First-principles data

formula & symmetry & functional & isochoric heat capacity (50 K) [J/(mol K)] & isochoric heat capacity (100 K) [J/(mol K)] & isochoric heat capacity (200 K) [J/(mol K)] & isochoric heat capacity (298 K) [J/(mol K)] & isochoric heat capacity (600 K) [J/(mol K)] & isochoric heat capacity (1000 K) [J/(mol K)] \\
\hline
CrTi₆O₁₂ & P1̄ & r²SCAN+U & 27 & 106 & 260 & 348 & 435 & 460 \\